## C13H12N2O (space group P-1)
r2SCAN+rVV10 results
elastic stiffness C24: -2.1 GPa
elastic stiffness C25: -0.7 GPa
elastic stiffness C26: -3.6 GPa
elastic stiffness C34: 5.8 GPa
elastic stiffness C35: 2.1 GPa
elastic stiffness C36: 1.4 GPa